Simulation summary

cubic OsKO4Cl (space group F-43m, #216)
functional: r2SCAN+rVV10
unit cell volume: 492.8 Å³
number of atoms in the cell: 28